First-principles data

## MgFeP2O7 (space group P-1)
PBEsol, on the structure from r2SCAN+U, of the electrons alone, at long wavelengths results
refractive index in PBEsol: 1.852